DFT results

crystal & space group & method & E_hull [meV/atom] & cohesive energy [eV/atom] & density [g/cm3] & formation energy per atom including spin-orbit coupling [eV/atom] \\
\hline
Rb3KNp2Te6 & #12 & r2SCAN+rVV10 & 58 & 3.59 & 5.36 & -1.229 \\
Tl3U2PuS6 & #12 & r2SCAN+rVV10 & 39 & 4.83 & 7.86 & -1.339 \\